IrBi2SrO6 [#14] was studied in HSE06, where its magnitude of the largest Ir magnetic moment within atomic spheres equals 0.52 μB.
Rb4KZn3F12 [Im-3m] was studied in HSE06, where its magnitude of the largest Zn magnetic moment within atomic spheres equals 0.11 μB.